{"compound": "kotulskite (PdTe)", "space_group": "P63/mmc", "method": "r2SCAN", "average linear thermal expansion coefficient at 1000 K [×10⁻⁶ K⁻¹]": 15.5}
{"compound": "V₂P", "space_group": "Pnma, no. 62", "method": "r2SCAN", "average linear thermal expansion coefficient at 1000 K [×10⁻⁶ K⁻¹]": 9.5}
{"compound": "Cd3Te2S", "space_group": "P3m1", "method": "r2SCAN+rVV10", "average linear thermal expansion coefficient at 100 K [×10⁻⁶ K⁻¹]": 1.1, "average linear thermal expansion coefficient at 200 K [×10⁻⁶ K⁻¹]": 3.5, "average linear thermal expansion coefficient at room temperature [×10⁻⁶ K⁻¹]": 4.1, "average linear thermal expansion coefficient at 400 K [×10⁻⁶ K⁻¹]": 4.3, "average linear thermal expansion coefficient at 500 K [×10⁻⁶ K⁻¹]": 4.4, "average linear thermal expansion coefficient at 700 K [×10⁻⁶ K⁻¹]": 4.5}
{"compound": "spinel Fe₂MnO₄", "space_group": "Fd3̄m, no. 227", "method": "r2SCAN+U", "average linear thermal expansion coefficient at 1000 K [×10⁻⁶ K⁻¹]": 8.3, "average linear thermal expansion coefficient at 1300 K [×10⁻⁶ K⁻¹]": 8.4}
{"compound": "alpha-MoSi2", "space_group": "I4/mmm", "method": "r2SCAN", "average linear thermal expansion coefficient at 1000 K [×10⁻⁶ K⁻¹]": 7.9, "average linear thermal expansion coefficient at 1300 K [×10⁻⁶ K⁻¹]": 7.9}
{"compound": "Zn₃CdSe₄", "space_group": "P4̄3m, no. 215", "method": "r2SCAN", "average linear thermal expansion coefficient at 100 K [×10⁻⁶ K⁻¹]": 3.9, "average linear thermal expansion coefficient at 200 K [×10⁻⁶ K⁻¹]": 6.8, "average linear thermal expansion coefficient at room temperature [×10⁻⁶ K⁻¹]": 7.5, "average linear thermal expansion coefficient at 400 K [×10⁻⁶ K⁻¹]": 7.8, "average linear thermal expansion coefficient at 500 K [×10⁻⁶ K⁻¹]": 7.9, "average linear thermal expansion coefficient at 700 K [×10⁻⁶ K⁻¹]": 8.1}
{"compound": "NiAs-type AlAs", "measured": "AlAs (sphalerite, F-43m): linear thermal expansion coefficient = 5.2 10⁻⁶/K (300 to 1100 K, mean, from lattice parameter data)", "method": "r2SCAN", "average linear thermal expansion coefficient at 100 K [×10⁻⁶ K⁻¹]": 8.9, "average linear thermal expansion coefficient at 200 K [×10⁻⁶ K⁻¹]": 13.6, "average linear thermal expansion coefficient at room temperature [×10⁻⁶ K⁻¹]": 15.0, "average linear thermal expansion coefficient at 400 K [×10⁻⁶ K⁻¹]": 15.5, "average linear thermal expansion coefficient at 500 K [×10⁻⁶ K⁻¹]": 15.8, "average linear thermal expansion coefficient at 700 K [×10⁻⁶ K⁻¹]": 16.0}
{"compound": "monoclinic GaAlO3", "space_group": "C2/m", "method": "r2SCAN", "average linear thermal expansion coefficient at 200 K [×10⁻⁶ K⁻¹]": 3.0, "average linear thermal expansion coefficient at room temperature [×10⁻⁶ K⁻¹]": 4.6, "average linear thermal expansion coefficient at 400 K [×10⁻⁶ K⁻¹]": 5.6, "average linear thermal expansion coefficient at 500 K [×10⁻⁶ K⁻¹]": 6.1, "average linear thermal expansion coefficient at 700 K [×10⁻⁶ K⁻¹]": 6.7, "average linear thermal expansion coefficient at 1000 K [×10⁻⁶ K⁻¹]": 7.0}